Simulation summary

Crystal, Space group, Method, Result
SnHgCuAgTe4, I-4, DFT-PBEsol, unit cell volume (Z = 2) 497.6 Å³
γ-TiH, P42/mmc, DFT-PBE, unit cell volume 39.97 Å³; number of formula units Z 2
NiCrTe2, P21/c, r2SCAN+rVV10, unit cell volume (16 atoms) 354.9 Å³
HfNb5S8, Pm, DFT-r2SCAN, unit cell volume 279.0 Å³; number of atoms in the cell 14; volume per atom 19.93 Å³
BaZr2Ru3, P4/mmm, DFT-PBEsol, unit cell volume (Z = 1) 114.1 Å³
GaNi2BiO6, R3, HSEsol, unit cell volume (hexagonal axes) 309.2 Å³; number of atoms in the cell 30
CuPtFe, Imm2, DFT-r2SCAN, unit cell volume 78.90 Å³; number of atoms in the cell 6
CoCaO3, Pm-3m, DFT-PBEsol, unit cell volume 50.81 Å³; number of atoms in the cell 5; volume per atom 10.16 Å³
MoRh2O6, P42/mnm, r2SCAN+U, unit cell volume 192.8 Å³; number of formula units Z 2
CuPbOBr, P4/nmm, HSE06+D3, unit cell volume 162.0 Å³; number of formula units Z 2
Au2AgCu, I4/mmm, DFT-r2SCAN, unit cell volume 128.2 Å³; number of atoms in the cell 8
zinc gallium telluride, P-42m, r2SCAN+rVV10, unit cell volume 209.5 Å³; number of atoms in the cell 7